DFT results

- CaNb2Rh3 [P4/mmm]: DFT-r2SCAN average Bader volume per Ca atom 13.6 Å³, average Bader volume per Nb atom 13.3 Å³, average Bader volume per Rh atom 21.7 Å³